Computed values

HSE06 predicts that a randomly mixed alloy of Cu2Zn0.125Mg0.875SiS4 (Pmn21, orthorhombic) has a calculated band gap with SOC of 2.97 eV and a calculated bowing parameter b of the energy gap of 0.37 eV. r2SCAN with HSE06 band edges gives Na_{i} in sodium metaphosphate (P-1, triclinic) (in the growth that favours it most) (remark: further charges may be stable) a formation energy at the VBM for charge state +1 of -2.85 eV.